| Crystal | Space group | Functional | Result |
|---|---|---|---|
| Pd₃Au₂Mg | #65 | r2SCAN meta-GGA | cell volume V 383.8 Å³; number of atoms in the cell 24; volume per atom 15.99 Å³ |
| CaNiScO₄ | #14 | r²SCAN+U | cell volume V (56 atoms) 608.7 Å³ |
| half-Heusler ZrCoSb | - | r²SCANh | cell volume V 220.8 Å³; number of formula units Z 4 |
| AuNi₂Sn | #38 | DFT (PBE) | cell volume V (Z = 4) 244.3 Å³ |